{"compound": "Br₂RbTl", "space_group": "P4/mmm", "method": "r²SCAN+rVV10", "binding energy of the indirect exciton with the ions' screening [eV]": 0.0422, "binding energy of the lowest exciton with the ions' screening [eV]": 0.0422, "radius of the lowest exciton with the ions' screening [Å]": 14.9, "phonon energy under which nine tenths of the ions' screening lies [meV]": 16, "share by which the ions weaken the lowest exciton's binding [%]": 67, "ratio of the direct exciton's binding energy to the energy of the highest polar phonons": 2.95}